We ran GGA-PBEsol on a slab model of the (0001) surface of Sn3Cu2 (about 13 Å thick, with In for the outermost Sn) (remark: doubtful) and found that its DOS within ~0.2 eV of EF is 0.428 states/eV per atom.